DFT results

Formula	Theory	Remark	Result
P63/mmc La(0001) on Fm-3m LaMg3(100)	r2SCAN+rVV10	-	ideal work of separation 1.62 J/m2; shortest interatomic distance across the interface 3.24 Å; ΔΦ (La relative to LaMg3) 0.00 eV
P63/mmc Mg(0001) on R-3m NaInS2(10-14)	r2SCAN+rVV10	this method failed a lab check: work of separation	ideal work of separation 0.777 J/m2